Computed values

Formula	Space group	Functional	Result
Zn2HfO4	Pbam, No. 55	PBEsol	unit cell volume 162.9 Å³; number of atoms in the cell 14; volume per atom 11.64 Å³
BaPtSi3	I4mm	PET-OMAD-S (machine-learned potential)	volume of the conventional unit cell (10 atoms) 192.4 Å³
Al2Cu	P-3m1	EAM (force field)	cell volume V (Z = 2) 91.05 Å³
ZnAl2SiN4	Pm, No. 6	LDA	volume of the conventional unit cell 81.39 Å³; number of formula units Z 1; volume per atom 10.17 Å³
CaScCuTe3	P21/m, No. 11	PBEsol	conventional cell volume (12 atoms) 313.3 Å³; volume per atom 26.11 Å³
ZnNi3B4O10	P1, No. 1	r2SCAN+U	cell volume 169.6 Å³; number of formula units Z 1
tin antimonide (SnSb)	Cmcm, No. 63	r2SCAN+rVV10	unit cell volume 238.2 Å³; number of atoms in the cell 8
Ti4AlBi2	I4/mcm, No. 140	PBEsol	volume of the conventional unit cell 544.9 Å³; number of formula units Z 4
Mo2GaC MAX phase	P63/mmc	r2SCAN	cell volume 105.9 Å³; number of formula units Z 2
AgNO3·H2O	P1, No. 1	r2SCAN+D4	unit cell volume 176.0 Å³; number of formula units Z 2; volume per atom 11.00 Å³
La3IrSe2	Fddd, No. 70	r2SCAN+rVV10	unit-cell volume (Z = 16) 2702 Å³
RbAgZrCl6	P-31c, No. 163	r2SCAN+rVV10	cell volume V 554.0 Å³; number of formula units Z 2; volume per atom 30.78 Å³
Ga2Al3As5	I-4m2	r2SCAN+D3(BJ)+SOC	unit-cell volume 450.3 Å³; number of formula units Z 2
Ti2CN	Pmmm	PBE	unit cell volume (Z = 4) 158.1 Å³
Ag2Al2S3Te	C2, No. 5	r2SCAN	unit cell volume 372.4 Å³; number of formula units Z 2
Hf2Pt2InSb	I-42d	r2SCAN	unit cell volume 511.9 Å³; number of formula units Z 4